Computed values

formula  space group  system  theory  remark  result
SrAlGeF  P4/nmm  electrons  HSE06 + SOC  -  Seebeck coefficient S at T = 300 K and doping concentration 1e+18 cm⁻³ 34 μV/K; Seebeck coefficient S at T = 300 K and doping concentration 1e+19 cm⁻³ 28 μV/K
BaK2Mo2O8  R-3m  holes  HSE06 + SOC  The holes are so heavy that they may hop rather than move in bands, which the calculation assumes  Seebeck coefficient S at T = 300 K and doping concentration 1e+18 cm⁻³ 708 μV/K; Seebeck coefficient S at T = 300 K and doping concentration 1e+19 cm⁻³ 510 μV/K; Seebeck coefficient S at T = 300 K and doping concentration 1e+20 cm⁻³ 314 μV/K; Seebeck coefficient S at T = 300 K and doping concentration 1e+21 cm⁻³ 142 μV/K
Bi2TiO5  Cmc21  holes  HSE06 + SOC  -  Seebeck coefficient S at T = 300 K and doping concentration 1e+18 cm⁻³ 640 μV/K; Seebeck coefficient S at T = 300 K and doping concentration 1e+19 cm⁻³ 443 μV/K; Seebeck coefficient S at T = 300 K and doping concentration 1e+20 cm⁻³ 254 μV/K; Seebeck coefficient S at T = 300 K and doping concentration 1e+21 cm⁻³ 113 μV/K
O4SSn  P-1  electrons  HSE06 + SOC  -  Seebeck coefficient S at T = 300 K and doping concentration 1e+18 cm⁻³ -515 μV/K; Seebeck coefficient S at T = 300 K and doping concentration 1e+19 cm⁻³ -319 μV/K; Seebeck coefficient S at T = 300 K and doping concentration 1e+20 cm⁻³ -141 μV/K; Seebeck coefficient S at T = 300 K and doping concentration 1e+21 cm⁻³ -54 μV/K
SrLaAuS3  Cmcm  holes  HSE06 + SOC  -  Seebeck coefficient S at T = 300 K and doping concentration 1e+18 cm⁻³ 551 μV/K; Seebeck coefficient S at T = 300 K and doping concentration 1e+19 cm⁻³ 357 μV/K; Seebeck coefficient S at T = 300 K and doping concentration 1e+20 cm⁻³ 187 μV/K; Seebeck coefficient S at T = 300 K and doping concentration 1e+21 cm⁻³ 71 μV/K
P2Se6Si  R3  holes  HSE06 + SOC  -  Seebeck coefficient S at T = 300 K and doping concentration 1e+18 cm⁻³ 709 μV/K; Seebeck coefficient S at T = 300 K and doping concentration 1e+19 cm⁻³ 510 μV/K; Seebeck coefficient S at T = 300 K and doping concentration 1e+20 cm⁻³ 315 μV/K; Seebeck coefficient S at T = 300 K and doping concentration 1e+21 cm⁻³ 130 μV/K
Cs2F6Pt  P-3m1  holes  r2SCAN + SOC  The holes are so heavy that they may hop rather than move in bands, which the calculation assumes  Seebeck coefficient S at T = 300 K and doping concentration 1e+18 cm⁻³ 804 μV/K; Seebeck coefficient S at T = 300 K and doping concentration 1e+19 cm⁻³ 606 μV/K; Seebeck coefficient S at T = 300 K and doping concentration 1e+20 cm⁻³ 406 μV/K; Seebeck coefficient S at T = 300 K and doping concentration 1e+21 cm⁻³ 202 μV/K
O6SiSrTe  P312  electrons  r2SCAN + SOC  -  Seebeck coefficient S at T = 300 K and doping concentration 1e+18 cm⁻³ -421 μV/K; Seebeck coefficient S at T = 300 K and doping concentration 1e+19 cm⁻³ -230 μV/K; Seebeck coefficient S at T = 300 K and doping concentration 1e+20 cm⁻³ -79 μV/K; Seebeck coefficient S at T = 300 K and doping concentration 1e+21 cm⁻³ -20 μV/K
ilmenite-type CdO3Ti  -  electrons  HSE06 + SOC  -  Seebeck coefficient S at T = 300 K and doping concentration 1e+18 cm⁻³ -720 μV/K; Seebeck coefficient S at T = 300 K and doping concentration 1e+19 cm⁻³ -521 μV/K; Seebeck coefficient S at T = 300 K and doping concentration 1e+20 cm⁻³ -323 μV/K; Seebeck coefficient S at T = 300 K and doping concentration 1e+21 cm⁻³ -127 μV/K
CCaN2  R-3m  electrons  HSE06 + SOC  -  Seebeck coefficient S at T = 300 K and doping concentration 1e+18 cm⁻³ -432 μV/K; Seebeck coefficient S at T = 300 K and doping concentration 1e+19 cm⁻³ -239 μV/K; Seebeck coefficient S at T = 300 K and doping concentration 1e+20 cm⁻³ -83 μV/K; Seebeck coefficient S at T = 300 K and doping concentration 1e+21 cm⁻³ -35 μV/K
C9H9Br2CuN2  C2/m  electrons  HSE06 + SOC  The electrons are so heavy that they may hop rather than move in bands, which the calculation assumes  Seebeck coefficient S at T = 300 K and doping concentration 1e+18 cm⁻³ -714 μV/K; Seebeck coefficient S at T = 300 K and doping concentration 1e+19 cm⁻³ -516 μV/K; Seebeck coefficient S at T = 300 K and doping concentration 1e+20 cm⁻³ -317 μV/K; Seebeck coefficient S at T = 300 K and doping concentration 1e+21 cm⁻³ -121 μV/K
CSi  P3m1  holes  r2SCAN + SOC  -  Seebeck coefficient S at T = 300 K and doping concentration 1e+18 cm⁻³ 596 μV/K; Seebeck coefficient S at T = 300 K and doping concentration 1e+19 cm⁻³ 398 μV/K; Seebeck coefficient S at T = 300 K and doping concentration 1e+20 cm⁻³ 208 μV/K; Seebeck coefficient S at T = 300 K and doping concentration 1e+21 cm⁻³ 66 μV/K
Na8O18Si6Sn  R-3m  holes  r2SCAN + SOC  The holes are so heavy that they may hop rather than move in bands, which the calculation assumes  Seebeck coefficient S at T = 300 K and doping concentration 1e+18 cm⁻³ 806 μV/K; Seebeck coefficient S at T = 300 K and doping concentration 1e+19 cm⁻³ 607 μV/K; Seebeck coefficient S at T = 300 K and doping concentration 1e+20 cm⁻³ 409 μV/K; Seebeck coefficient S at T = 300 K and doping concentration 1e+21 cm⁻³ 211 μV/K
LaNb3O9  P21/m  holes  r2SCAN + SOC  The holes are so heavy that they may hop rather than move in bands, which the calculation assumes  Seebeck coefficient S at T = 300 K and doping concentration 1e+18 cm⁻³ 772 μV/K; Seebeck coefficient S at T = 300 K and doping concentration 1e+19 cm⁻³ 574 μV/K; Seebeck coefficient S at T = 300 K and doping concentration 1e+20 cm⁻³ 375 μV/K
β-ZrSi  Cmcm  holes  HSE06 + SOC  -  Seebeck coefficient S at T = 300 K and doping concentration 1e+18 cm⁻³ -11 μV/K; Seebeck coefficient S at T = 300 K and doping concentration 1e+19 cm⁻³ -11 μV/K; Seebeck coefficient S at T = 300 K and doping concentration 1e+20 cm⁻³ -11 μV/K; Seebeck coefficient S at T = 300 K and doping concentration 1e+21 cm⁻³ -12 μV/K
Al2As2Ga2O9  Pbam  holes  r2SCAN + SOC  -  Seebeck coefficient S at T = 300 K and doping concentration 1e+18 cm⁻³ 763 μV/K; Seebeck coefficient S at T = 300 K and doping concentration 1e+19 cm⁻³ 565 μV/K; Seebeck coefficient S at T = 300 K and doping concentration 1e+20 cm⁻³ 370 μV/K; Seebeck coefficient S at T = 300 K and doping concentration 1e+21 cm⁻³ 189 μV/K
Ag6O6Te  R-3  electrons  HSE06 + SOC  -  Seebeck coefficient S at T = 300 K and doping concentration 1e+18 cm⁻³ -400 μV/K; Seebeck coefficient S at T = 300 K and doping concentration 1e+19 cm⁻³ -210 μV/K; Seebeck coefficient S at T = 300 K and doping concentration 1e+20 cm⁻³ -67 μV/K
SrIrIn4  Pmma  holes  r2SCAN + SOC  The undoped crystal's own electrons and holes change the coefficient by 10 μV/K or more up to 10²¹ per cm³ at 300 K, up to 10²¹ at 600 K and up to 10²¹ at 900 K, and the second set's often at heavier doping and lower temperature too. Those values hang on the overlap, and on giving electrons and holes the same relaxation time. HSE06 gives these bands no gap  Seebeck coefficient S at T = 300 K and doping concentration 1e+18 cm⁻³ 1 μV/K; Seebeck coefficient S at T = 300 K and doping concentration 1e+19 cm⁻³ 1 μV/K; Seebeck coefficient S at T = 300 K and doping concentration 1e+20 cm⁻³ 1 μV/K; Seebeck coefficient S at T = 300 K and doping concentration 1e+21 cm⁻³ 1 μV/K
LuTe2Tl  R-3m  electrons  r2SCAN + SOC  The undoped crystal's own electrons and holes change the coefficient by 10 μV/K or more up to 10¹⁸ per cm³ at 600 K and up to 10¹⁹ at 900 K, and the second set's often at heavier doping and lower temperature too. Those values hang on the gap, and on giving electrons and holes the same relaxation time. r2SCAN usually makes a gap too narrow. HSE06 gives these bands a gap of 0.79 eV  Seebeck coefficient S at T = 300 K and doping concentration 1e+18 cm⁻³ -600 μV/K; Seebeck coefficient S at T = 300 K and doping concentration 1e+19 cm⁻³ -402 μV/K; Seebeck coefficient S at T = 300 K and doping concentration 1e+20 cm⁻³ -211 μV/K; Seebeck coefficient S at T = 300 K and doping concentration 1e+21 cm⁻³ -53 μV/K
C6H3Li2N3O7  P21  holes  r2SCAN + SOC  The holes are so heavy that they may hop rather than move in bands, which the calculation assumes  Seebeck coefficient S at T = 300 K and doping concentration 1e+18 cm⁻³ 747 μV/K; Seebeck coefficient S at T = 300 K and doping concentration 1e+19 cm⁻³ 549 μV/K; Seebeck coefficient S at T = 300 K and doping concentration 1e+20 cm⁻³ 350 μV/K; Seebeck coefficient S at T = 300 K and doping concentration 1e+21 cm⁻³ 150 μV/K
La2O5Sr2  Cmce  holes  HSE06 + SOC  -  Seebeck coefficient S at T = 300 K and doping concentration 1e+18 cm⁻³ 634 μV/K; Seebeck coefficient S at T = 300 K and doping concentration 1e+19 cm⁻³ 436 μV/K; Seebeck coefficient S at T = 300 K and doping concentration 1e+20 cm⁻³ 244 μV/K; Seebeck coefficient S at T = 300 K and doping concentration 1e+21 cm⁻³ 99 μV/K
ordered Hf0.75Ti0.25O2  I-42m  holes  HSE06 + SOC  -  Seebeck coefficient S at T = 300 K and doping concentration 1e+18 cm⁻³ 649 μV/K; Seebeck coefficient S at T = 300 K and doping concentration 1e+19 cm⁻³ 452 μV/K; Seebeck coefficient S at T = 300 K and doping concentration 1e+20 cm⁻³ 264 μV/K; Seebeck coefficient S at T = 300 K and doping concentration 1e+21 cm⁻³ 135 μV/K
CdNa2O8S2  C2/c  electrons  HSE06 + SOC  -  Seebeck coefficient S at T = 300 K and doping concentration 1e+18 cm⁻³ -419 μV/K; Seebeck coefficient S at T = 300 K and doping concentration 1e+19 cm⁻³ -227 μV/K; Seebeck coefficient S at T = 300 K and doping concentration 1e+20 cm⁻³ -76 μV/K
BaBiIO2  Cmcm  electrons  HSE06 + SOC  -  Seebeck coefficient S at T = 300 K and doping concentration 1e+18 cm⁻³ -592 μV/K; Seebeck coefficient S at T = 300 K and doping concentration 1e+19 cm⁻³ -394 μV/K; Seebeck coefficient S at T = 300 K and doping concentration 1e+20 cm⁻³ -201 μV/K; Seebeck coefficient S at T = 300 K and doping concentration 1e+21 cm⁻³ -53 μV/K
Ag3O4P  C2/c  holes  r2SCAN + SOC  The undoped crystal's own electrons and holes change the coefficient by 10 μV/K or more up to 10¹⁸ per cm³ at 600 K and up to 10¹⁹ at 900 K, and the second set's often at heavier doping and lower temperature too. Those values, of which some even have their sign reversed, hang on the gap, and on giving electrons and holes the same relaxation time. r2SCAN usually makes a gap too narrow. HSE06 gives these bands a gap of 1.76 eV  Seebeck coefficient S at T = 300 K and doping concentration 1e+18 cm⁻³ 623 μV/K; Seebeck coefficient S at T = 300 K and doping concentration 1e+19 cm⁻³ 425 μV/K; Seebeck coefficient S at T = 300 K and doping concentration 1e+20 cm⁻³ 234 μV/K; Seebeck coefficient S at T = 300 K and doping concentration 1e+21 cm⁻³ 82 μV/K
Al2CaSi2  P-3m1  holes  r2SCAN + SOC  The undoped crystal's own electrons and holes change the coefficient by 10 μV/K or more up to 10²⁰ per cm³ at 300 K, up to 10²⁰ at 600 K and up to 10²¹ at 900 K, and the second set's often at heavier doping and lower temperature too. Those values, of which some even have their sign reversed, hang on the overlap, and on giving electrons and holes the same relaxation time. r2SCAN can close a real gap. HSE06 gives these bands no gap  Seebeck coefficient S at T = 300 K and doping concentration 1e+18 cm⁻³ -25 μV/K; Seebeck coefficient S at T = 300 K and doping concentration 1e+19 cm⁻³ -25 μV/K; Seebeck coefficient S at T = 300 K and doping concentration 1e+20 cm⁻³ -17 μV/K; Seebeck coefficient S at T = 300 K and doping concentration 1e+21 cm⁻³ 28 μV/K
Ba5Sn3  I4/mcm  holes  r2SCAN + SOC  The undoped crystal's own electrons and holes change the coefficient by 10 μV/K or more up to 10²⁰ per cm³ at 300 K, up to 10²⁰ at 600 K and up to 10²¹ at 900 K, and the second set's often at heavier doping and lower temperature too. Those values hang on the overlap, and on giving electrons and holes the same relaxation time. r2SCAN can close a real gap. HSE06 gives these bands no gap  Seebeck coefficient S at T = 300 K and doping concentration 1e+18 cm⁻³ 34 μV/K; Seebeck coefficient S at T = 300 K and doping concentration 1e+19 cm⁻³ 35 μV/K; Seebeck coefficient S at T = 300 K and doping concentration 1e+20 cm⁻³ 42 μV/K; Seebeck coefficient S at T = 300 K and doping concentration 1e+21 cm⁻³ 15 μV/K
HfSi2O6  C2/c  electrons  HSE06 + SOC  The electrons are so heavy that they may hop rather than move in bands, which the calculation assumes  Seebeck coefficient S at T = 300 K and doping concentration 1e+18 cm⁻³ -751 μV/K; Seebeck coefficient S at T = 300 K and doping concentration 1e+19 cm⁻³ -553 μV/K; Seebeck coefficient S at T = 300 K and doping concentration 1e+20 cm⁻³ -355 μV/K; Seebeck coefficient S at T = 300 K and doping concentration 1e+21 cm⁻³ -160 μV/K
Te3Tl2  C2/c  electrons  HSE06 + SOC  -  Seebeck coefficient S at T = 300 K and doping concentration 1e+18 cm⁻³ -386 μV/K; Seebeck coefficient S at T = 300 K and doping concentration 1e+19 cm⁻³ -197 μV/K; Seebeck coefficient S at T = 300 K and doping concentration 1e+20 cm⁻³ -86 μV/K; Seebeck coefficient S at T = 300 K and doping concentration 1e+21 cm⁻³ -32 μV/K
HT-GePtTi  Pnma  electrons  HSE06 + SOC  -  Seebeck coefficient S at T = 300 K and doping concentration 1e+18 cm⁻³ 14 μV/K; Seebeck coefficient S at T = 300 K and doping concentration 1e+19 cm⁻³ 8 μV/K; Seebeck coefficient S at T = 300 K and doping concentration 1e+20 cm⁻³ -41 μV/K; Seebeck coefficient S at T = 300 K and doping concentration 1e+21 cm⁻³ -31 μV/K
BiHoPd  F-43m  electrons  DFT-HSE06  -  Seebeck coefficient S at T = 300 K and doping concentration 1e+18 cm⁻³ -289 μV/K; Seebeck coefficient S at T = 300 K and doping concentration 1e+19 cm⁻³ -262 μV/K; Seebeck coefficient S at T = 300 K and doping concentration 1e+20 cm⁻³ -171 μV/K; Seebeck coefficient S at T = 300 K and doping concentration 1e+21 cm⁻³ -47 μV/K
LiO2Ta  P63/mmc  electrons  r2SCAN + SOC  -  Seebeck coefficient S at T = 300 K and doping concentration 1e+18 cm⁻³ -615 μV/K; Seebeck coefficient S at T = 300 K and doping concentration 1e+19 cm⁻³ -419 μV/K; Seebeck coefficient S at T = 300 K and doping concentration 1e+20 cm⁻³ -236 μV/K; Seebeck coefficient S at T = 300 K and doping concentration 1e+21 cm⁻³ -111 μV/K